{"formula": "CaBi₄S₇", "sg": "Cm", "xc": "r²SCAN+rVV10", "volume of the unit cell (24 atoms) [Å³]": 615.1}